Calculated properties

compound; space group; functional; result
AuGdMg; P-62m; r2SCAN meta-GGA; "elastic constant C11 98.6 GPa; elastic constant C12 52.3 GPa; elastic constant C13 68.1 GPa; elastic constant C33 87.2 GPa; elastic constant C44 36.1 GPa"
AgCd2GaS4; Pmn21; r2SCAN meta-GGA; "P_sp 56.3 μC/cm²; ferroelectric switching barrier (upper bound) 145 meV atom⁻¹; upper limit on the depth of the polar energy well 145 meV atom⁻¹; ideal polarisation reversal field (upper limit) 33.2 MV/cm; energy difference ΔE (non-polar reference minus polar structure) 145 meV atom⁻¹"